Computed values

diamond cubic Si in Fd-3m, C on Si's site next to interstitial F / HSE06 / net spin moment (charge +1): 0 μB / net spin moment (charge -1): 0 μB
tetragonal rutile O2Sn, Al–Al defect pair (Al_Sn–Al_Sn) / HSE06 / net spin moment (charge +1): 3 μB / net spin moment (charge 0): 2 μB / net spin moment (charge -1): 1 μB / net spin moment (charge -2): 0 μB
HfZrO4 in Pc, F on O's site next to Sr on Hf's site, an ordered alloy / HSE06 (remark: the host may rearrange around F_O–Sr_Hf(+2)) / net spin moment (charge +2): 1 μB
m-HfO2, Sc–Y defect pair (Sc_Hf–Y_Hf) / HSE06 / net spin moment (charge 0): 0 μB / net spin moment (charge -2): 0 μB
β-N4Si3, Ge–O defect pair (Ge_Si–O_N) / HSE06 / net spin moment (charge +1): 0 μB / net spin moment (charge -1): 0 μB
4H-SiC in P63mc, B on C's site next to interstitial F / HSE06 / net spin moment (charge +2): 0 μB / net spin moment (charge +1): 1 μB / net spin moment (charge 0): 0 μB / net spin moment (charge -2): 0 μB
bixbyite In2O3 in #206, Hf–W defect pair (Hf_In–W_In) / HSE06 / net spin moment (charge +3): 1 μB
monoclinic ZrO2 in P21/c, Ga on Zr's site / HSE06 (remark: the host may rearrange around Ga_Zr(+2)) / net spin moment (charge +2): 3 μB